First-principles data

CaIn2Te4 [I422] by r2SCAN+rVV10 -> 50 K vibrational entropy 70.0 J/(mol K), 100 K vibrational entropy 154.7 J/(mol K), 200 K vibrational entropy 263.9 J/(mol K), 298 K vibrational entropy 331.1 J/(mol K), 600 K vibrational entropy 451.5 J/(mol K), 1000 K vibrational entropy 540.4 J/(mol K)